DFT results

ZrCu4Si2 (P42/mnm); DFT (r2SCAN); energy above hull: 0.0 meV/atom; cohesive energy: 4.76 eV/atom; states at Fermi level: 0.33 per eV per atom; unenhanced Sommerfeld coefficient: 5.53 mJ/(mol K²); density: 7.10 g/cm³
YAu₂Ga₂ (I4/mmm); DFT (r2SCAN); energy above hull: 28 meV/atom; cohesive energy: 3.97 eV/atom; states at Fermi level: 0.44 per eV per atom; unenhanced Sommerfeld coefficient: 5.15 mJ/(mol K²); density: 10.49 g/cm³; formation energy with spin-orbit coupling: -0.669 eV/atom
Sr₈IrPd₂ (C2/m); r2SCAN+rVV10; energy above hull: 95 meV/atom; cohesive energy: 3.13 eV/atom; states at Fermi level: 0.55 per eV per atom; unenhanced Sommerfeld coefficient: 14.2 mJ/(mol K²); density: 4.03 g/cm³; formation energy with spin-orbit coupling: -0.200 eV/atom
MgFeF₆ (P-1); r2SCAN+U; isochoric heat capacity (50 K): 26.4 J/(mol K); isochoric heat capacity (100 K): 74.4 J/(mol K); isochoric heat capacity (200 K): 135.2 J/(mol K); isochoric heat capacity (298 K): 163.2 J/(mol K); isochoric heat capacity (600 K): 188.8 J/(mol K); isochoric heat capacity (1000 K): 195.2 J/(mol K)
Pb₂SbI (R-3m); DFT (r2SCAN); lowest optical phonon at the zone centre (negative if imaginary): 39.43 cm⁻¹; mean linear thermal expansion coefficient at 300 K: 21.65 10⁻⁶/K; mean Grüneisen parameter at 300 K: 1.909; heat capacity at constant pressure at 300 K: 102.44 J/(mol K); entropy at 298.15 K: 224.96 J/(mol K)
MgCoGe (P4/nmm); PBEsol+DMFT; electronic heat capacity coefficient γ: 5.181 mJ/(mol K²)
SrMg₅P₄ (P-3m1); DFT (r2SCAN); lowest optical phonon at the zone centre (negative if imaginary): 87.15 cm⁻¹; mean linear thermal expansion coefficient at 300 K: 14.53 10⁻⁶/K; mean Grüneisen parameter at 300 K: 1.551; heat capacity at constant pressure at 300 K: 228.1 J/(mol K); entropy at 298.15 K: 268.8 J/(mol K)
NiAs-type TiS; r2SCAN, harmonic; ratio of the lowest phonon gap's upper edge to its lower (1 if there is no gap) by r2SCAN: 1; zero-point energy by r2SCAN: 48.3 meV per atom; vibrational entropy at 298 K by r2SCAN: 45.0 J/(mol K) [experiment: standard entropy 13.5 cal/(mol K) (298 K)]